Computed values

crystal, space group, system, method, remark, result
Sr-celsian (strontium aluminosilicate), C2/c, hole-type charge carriers, HSE06 + spin-orbit coupling, "The holes are so heavy that they may hop rather than move in bands, which the calculation assumes", 300 K Seebeck coefficient when doped to 1e+18 carriers per cubic centimeter 737 uV/K; 300 K Seebeck coefficient when doped to 1e+19 carriers per cubic centimeter 538 uV/K; 300 K Seebeck coefficient when doped to 1e+20 carriers per cubic centimeter 339 uV/K; 300 K Seebeck coefficient when doped to 1e+21 carriers per cubic centimeter 132 uV/K
ZrPd2Si2, I4/mmm, -, PET-OMAD-S (machine-learned potential), -, bulk modulus 167 GPa